According to DFT (r2SCAN), a (100)-oriented surface of Ir₂B (P2₁/m, no. 11) (slab: large) has an adsorption energy of N by r2SCAN of -0.12 eV, an adsorption energy of O by r2SCAN of -0.06 eV and an adsorption energy of N less that of O by r2SCAN of -0.06 eV.